{"formula": "LaCuHf2N4", "sg": "Cmcm", "xc": "DFT-r2SCAN", "unit-cell volume [Å³]": 405.4, "number of atoms in the cell": 32}